Calculations on VNi7 (P-6m2) with r2SCAN yield a ΔE_hull of 69 meV per atom, a cohesive energy (E_coh) of 4.70 eV/atom, a density of states at the Fermi level of 1.31 per eV per atom, a bare electronic specific heat coefficient γ of 24.72 mJ/(mol K²) and a density of 8.99 g/cm3.

Calculations on Zr₃Co₂Si₇ (P2/m, monoclinic) with r2SCAN yield a ΔE_hull of 93 meV per atom, a cohesive energy (E_coh) of 5.53 eV/atom, a density of states at the Fermi level of 0.34 per eV per atom, a bare electronic specific heat coefficient γ of 9.7 mJ/(mol K²) and a density of 5.50 g/cm3.

With r2SCAN, we obtain for BaMgSn₆ (P4/mmm, tetragonal) a ΔE_hull of 138 meV per atom, a cohesive energy (E_coh) of 3.09 eV/atom, a density of states at the Fermi level of 0.55 per eV per atom, a bare electronic specific heat coefficient γ of 10.48 mJ/(mol K²), a density of 5.84 g/cm3 and a SOC-corrected formation energy of -0.173 eV/atom.

Calculations on Hf4CuN2 (Cmcm) with r2SCAN yield a ΔE_hull of 0.0 meV per atom, a cohesive energy (E_coh) of 6.79 eV/atom, a density of states at the Fermi level of 0.36 per eV per atom, a bare electronic specific heat coefficient γ of 5.88 mJ/(mol K²), a density of 13.06 g/cm3 and a SOC-corrected formation energy of -1.232 eV/atom.

With r2SCAN, we obtain for Y4Ga2Ge5 (P2/m) a ΔE_hull of 0.0 meV per atom, a cohesive energy (E_coh) of 4.56 eV/atom, a density of states at the Fermi level of 0.25 per eV per atom, a bare electronic specific heat coefficient γ of 6.6 mJ/(mol K²) and a density of 6.10 g/cm3.

With r²SCAN+rVV10, we obtain for Th₄SiPTe₂ (P2/m, monoclinic) a ΔE_hull of 2 meV per atom, a cohesive energy (E_coh) of 6.18 eV/atom, a density of states at the Fermi level of 0.66 per eV per atom, a bare electronic specific heat coefficient γ of 12.48 mJ/(mol K²), a density of 8.93 g/cm3 and a SOC-corrected formation energy of -1.330 eV/atom.

With r2SCAN, we obtain for LaNb₆Sn₆ (P6/mmm, hexagonal) a ΔE_hull of 0.0 meV per atom, a cohesive energy (E_coh) of 5.13 eV/atom, a density of states at the Fermi level of 0.25 per eV per atom, a bare electronic specific heat coefficient γ of 7.8 mJ/(mol K²), a density of 8.27 g/cm3 and a SOC-corrected formation energy of -0.358 eV/atom.

With r2SCAN, we obtain for Mg₂Pd₅Au₂ (C2/m, monoclinic) a ΔE_hull of 41 meV per atom, a cohesive energy (E_coh) of 3.86 eV/atom, a density of states at the Fermi level of 0.40 per eV per atom, a bare electronic specific heat coefficient γ of 8.46 mJ/(mol K²), a density of 11.39 g/cm3 and a SOC-corrected formation energy of -0.448 eV/atom.

Calculations on InPu2F8 (Cm) with r²SCAN+U yield a ΔE_hull of 131 meV per atom, a density of states at the Fermi level of 0.77 per eV per atom, a bare electronic specific heat coefficient γ of 19.9 mJ/(mol K²), a density of 7.23 g/cm3 and a D(E_F) with spin-orbit interaction of 0.77 per eV per atom.

With r2SCAN, we obtain for ZrPt7Si2 (I4/mmm) a ΔE_hull of 3 meV per atom, a cohesive energy (E_coh) of 6.42 eV/atom, a density of states at the Fermi level of 0.21 per eV per atom, a bare electronic specific heat coefficient γ of 5.0 mJ/(mol K²), a density of 15.94 g/cm3 and a SOC-corrected formation energy of -0.897 eV/atom.

Calculations on LaCu₂Zn₂ (I4/mmm, tetragonal) with r2SCAN yield a ΔE_hull of 47 meV per atom, a cohesive energy (E_coh) of 3.17 eV/atom, a density of states at the Fermi level of 0.64 per eV per atom, a bare electronic specific heat coefficient γ of 7.60 mJ/(mol K²) and a density of 7.28 g/cm3.

With r2SCAN, we obtain for NbPt₈Al₂ (C2/m, monoclinic) a ΔE_hull of 68 meV per atom, a cohesive energy (E_coh) of 6.08 eV/atom, a density of states at the Fermi level of 0.60 per eV per atom, a bare electronic specific heat coefficient γ of 15.6 mJ/(mol K²), a density of 17.02 g/cm3 and a SOC-corrected formation energy of -0.685 eV/atom.

Calculations on V₂Te₃ (P2₁/m, monoclinic) with r2SCAN yield a ΔE_hull of 28 meV per atom, a cohesive energy (E_coh) of 3.78 eV/atom, a density of states at the Fermi level of 0.16 per eV per atom, a bare electronic specific heat coefficient γ of 1.85 mJ/(mol K²), a density of 6.41 g/cm3 and a SOC-corrected formation energy of -0.544 eV/atom.

Calculations on Nb₂WTe₄Se₂ (R3m, rhombohedral) with r²SCAN+rVV10 yield a ΔE_hull of 80 meV per atom, a cohesive energy (E_coh) of 4.64 eV/atom, a density of states at the Fermi level of 0.30 per eV per atom, a bare electronic specific heat coefficient γ of 6.30 mJ/(mol K²), a density of 7.65 g/cm3 and a SOC-corrected formation energy of -0.479 eV/atom.

With r2SCAN, we obtain for LaPd₂ZnAl (P4/nmm, tetragonal) a ΔE_hull of 12 meV per atom, a cohesive energy (E_coh) of 4.23 eV/atom, a density of states at the Fermi level of 0.57 per eV per atom, a bare electronic specific heat coefficient γ of 6.70 mJ/(mol K²) and a density of 7.53 g/cm3.

Calculations on Ti₄Au₂CN (P-3m1, trigonal) with r2SCAN yield a ΔE_hull of 55 meV per atom, a cohesive energy (E_coh) of 5.72 eV/atom, a density of states at the Fermi level of 0.51 per eV per atom, a bare electronic specific heat coefficient γ of 9.52 mJ/(mol K²), a density of 9.35 g/cm3 and a SOC-corrected formation energy of -0.993 eV/atom.